First-principles data

Formula & Space group & Method & Result \\
\hline
Ba2AgZn3Ge4 & P-4m2 & r²SCAN & occupation n_5p per Ba atom 6.0; centre of gravity of the occupied Ba 5p states with respect to the Fermi energy -13.36 eV; occupation n_4d per Ag atom 9.8; centre of gravity of the occupied Ag 4d states with respect to the Fermi energy -4.93 eV; occupation n_3d per Zn atom 10; centre of gravity of the occupied Zn 3d states with respect to the Fermi energy -7.40 eV \\
CuRe2(NH3)4O8 & P-1 & r2SCAN+U+rVV10 & minimum N–H interatomic distance 1.02 Å; minimum Re–O interatomic distance 1.72 Å; minimum Cu–N interatomic distance 2.03 Å \\